DFT results

formula; space group; theory; powder d [pm/V]; largest d with pump and harmonic polarised alike [pm/V]; Miller ratio [pm/V]
La2ZnTi2O8; No. 115; r2SCAN meta-GGA; 0.60; 0.82; 0.011
Ba3GeO5; No. 160; r2SCAN meta-GGA; 1.55; 2.28; 0.116
SrGa2O4; No. 40; r2SCAN meta-GGA; 0.89; 1.47; 0.090
Zr3Pd4Bi4; No. 121; r2SCAN meta-GGA; 373; 510; 0.049
PbO; No. 31; r2SCAN meta-GGA; 6.64; 12.0; 0.037
RhSi3P2; No. 1; r2SCAN meta-GGA; 93.0; 216; 0.024
Hf2ZrPt4Sb4; No. 121; r2SCAN meta-GGA; 141; 192; 0.045
Sn3PS4F3; No. 146; r2SCAN meta-GGA; 10.1; 11.7; 0.268